Simulation summary

CoCu2Ni (I-4m2, tetragonal) by r2SCAN meta-GGA → volume of the unit cell 89.44 Å³, number of formula units Z 2
AlCrF6 (Fm-3m, cubic) by r²SCAN+U → unit cell volume 406.1 Å³, number of atoms in the cell 32
Hg3STe2 (Imm2) by DFT-LDA → cell volume (12 atoms) 365.2 Å³, volume per atom 30.43 Å³
Al2Au2SSe3 (P1, triclinic) by r2SCAN meta-GGA → cell volume V 170.8 Å³, number of formula units Z 1
Hf2PtSe4Te2 (Cm, monoclinic) by r²SCAN+rVV10 → volume of the unit cell 465.5 Å³, number of formula units Z 2
Be2N2Zn (Cm, monoclinic) by r²SCANh → unit cell volume (Z = 4) 164.2 Å³
Ga3N4Sc (Cm, monoclinic) by r2SCAN meta-GGA → unit cell volume 194.6 Å³, number of formula units Z 2
GeSSb2Se3 (R3m, rhombohedral) by r²SCAN+rVV10 → conventional cell volume (hexagonal axes, Z = 3) 524.4 Å³
PbSi5C6 (P31m) by r2SCAN meta-GGA → cell volume V (12 atoms) 136.7 Å³
Sr2SiS4 (P21/m) by PET-OMat-S (machine-learned potential) → cell volume 351.1 Å³, number of formula units Z 2
Bi2GeMg (P-1, triclinic) by r²SCAN+rVV10 → volume of the unit cell 1414 Å³, number of formula units Z 12, volume per atom 29.46 Å³
Cs2HfK2S4 (C222, orthorhombic) by r2SCAN meta-GGA → conventional cell volume 810.8 Å³, number of atoms in the cell 18, volume per atom 45.04 Å³